Calculated properties

Crystal & Symmetry & Case & Functional & (PF/τ)_max (600 K, abs(S) ≥ 100 μV/K) [×10¹⁰ W/(m K² s)] & (PF/τ)_max (900 K, abs(S) ≥ 100 μV/K) [×10¹⁰ W/(m K² s)] \\
\hline
KAg2PS4 & I-42m & conduction-band electrons & HSE06+SOC & 5.7 & 11 \\